Compound; Symmetry; Case; Theory; Result
SrBi2O4; C2/m; Pb on Bi's site; the study of a defect (r2SCAN+rVV10, against HSE06's band edges, with one trapped carrier's self-interaction removed); defect's formation energy in mid-gap, under the growth that favours it 0.35 eV
BaPbTi₂O₆; I4mm, no. 107; substitutional N on the O site (NO); the study of a defect (r2SCAN, against HSE06's band edges); defect's formation energy in mid-gap, under the growth that favours it 2.98 eV
BaSr₂O₃; P3̄m1, no. 164; substitutional Cu on the Sr site (CuSr); the study of a defect (r2SCAN, against HSE06's band edges); "defect's formation energy in mid-gap, under the growth that favours it 1.89 eV; defect's formation energy in mid-gap on its cheapest site, under the growth that favours it 1.89 eV"